First-principles data

Y2Ti2O7 [Cmc21] by r2SCAN -> powder d 5.98 pm/V, largest d with pump and harmonic polarised alike 10.2 pm/V, Miller ratio 0.108 pm/V
BaLaAlO4 [P2_12_12_1] by r2SCAN -> powder d 0.79 pm/V, largest d with pump and harmonic polarised alike 1.09 pm/V, Miller ratio 0.035 pm/V
DyAgTe2 [P-42_1m] by r2SCAN -> powder d 2.65 pm/V, largest d with pump and harmonic polarised alike 3.62 pm/V, Miller ratio 0.004 pm/V
rhombohedral Ca3SiO5 [R3m] by r2SCAN -> powder d 0.37 pm/V, largest d with pump and harmonic polarised alike 0.55 pm/V, Miller ratio 0.044 pm/V
YCuSe2 [P3m1] by r2SCAN -> powder d 24.6 pm/V, largest d with pump and harmonic polarised alike 52.3 pm/V, Miller ratio 0.057 pm/V
Zr2Se3S3 [Pm] by r2SCAN -> powder d 22.1 pm/V, largest d with pump and harmonic polarised alike 52.6 pm/V, Miller ratio 0.067 pm/V
TiNb2O7 [Cm] by r2SCAN -> powder d 3.19 pm/V, largest d with pump and harmonic polarised alike 7.31 pm/V, Miller ratio 0.045 pm/V
Sr(AsF6)2 [I-42d] by r2SCAN -> powder d 0.01 pm/V, largest d with pump and harmonic polarised alike 0.01 pm/V, Miller ratio 0.019 pm/V